First-principles data

HgMoF6 [P63/mmc] by PET-MAD-S 1.6 (machine-learned potential) (remark: doubtful: it includes the strain energy of another functional's geometry) => relative energy E_rel (reference: R-3 structure) 2.21 meV per atom